Within r2SCAN+rVV10, C3H6N8Na2O4 in P-1, #2 is found to have a mean Na Bader volume of 8.6 Å3, a mean C Bader volume of 6.9 Å3, a mean O Bader volume of 18.7 Å3, a mean N Bader volume of 13.6 Å3 and a mean H Bader volume of 1.9 Å3.
Within r2SCAN, FrIrTeO6 in Imma, #74 is found to have a mean Fr Bader volume of 35.4 Å3, a mean Ir Bader volume of 11.3 Å3, a mean Te Bader volume of 8.7 Å3 and a mean O Bader volume of 12.9 Å3.
Within r2SCAN, CaYMgAg in P4mm, #99 is found to have a mean Ca Bader volume of 16.7 Å3, a mean Y Bader volume of 20.5 Å3, a mean Mg Bader volume of 33.5 Å3 and a mean Ag Bader volume of 36.6 Å3.
Within r2SCAN, Ag6SeS2 in C2/m, #12 is found to have a mean Ag Bader volume of 21.2 Å3, a mean Se Bader volume of 27.8 Å3 and a mean S Bader volume of 26.5 Å3.
Within r2SCAN+rVV10, NaLaIn2Cl6 in R3, #146 is found to have a mean Na Bader volume of 9.1 Å3, a mean La Bader volume of 20.8 Å3, a mean In Bader volume of 33.6 Å3 and a mean Cl Bader volume of 34.4 Å3.
C13H14FNO2S2Si in P-1, #2 was studied in r2SCAN+rVV10, where its mean N Bader volume equals 16.2 Å3, its mean H Bader volume equals 6.8 Å3, its mean Si Bader volume equals 4.5 Å3, its mean C Bader volume equals 12.2 Å3, its mean O Bader volume equals 18.3 Å3 and its mean S Bader volume equals 15.6 Å3.
BiNi2Te3 in C2/m, #12 was studied in r2SCAN+rVV10, where its mean Bi Bader volume equals 27.0 Å3, its mean Ni Bader volume equals 13.1 Å3 and its mean Te Bader volume equals 29.1 Å3.
Sr6CdSn(BO3)6 in R-3, #148 was studied in r2SCAN, where its mean Sr Bader volume equals 16.5 Å3, its mean Cd Bader volume equals 14.5 Å3, its mean Sn Bader volume equals 9.7 Å3, its mean B Bader volume equals 1.5 Å3 and its mean O Bader volume equals 14.8 Å3.